Calculated properties

When the strontium americium selenide SrAm2Se4 (I-42d) is calculated with r2SCAN+rVV10, the calculated whole band gap of the insulating spin is 2.87 eV. We ran r2SCAN+U+rVV10 on the rubidium titanium chloride RbTi2Cl8 (P-1) and found that its calculated whole band gap of the insulating spin is 4.22 eV. When the copper manganese telluride CuMn5Te8 (F-43m) is calculated with r2SCAN+rVV10, the calculated whole band gap of the insulating spin is 0.81 eV. When LaCu3Ru4O12 (Im-3) is calculated with r2SCAN, the calculated whole band gap of the insulating spin is 0.55 eV. We ran r2SCAN on Ca3TaO6 (C2/m) and found that its calculated whole band gap of the insulating spin is 5.03 eV. When the magnesium chromium titanium nitride Mg2CrTiN4 (P2/m) is calculated with r2SCAN, the calculated whole band gap of the insulating spin is 0.92 eV. We ran r2SCAN+U on Cu1 Mn7 O48 P12 (P1) and found that its calculated whole band gap of the insulating spin is 0.22 eV.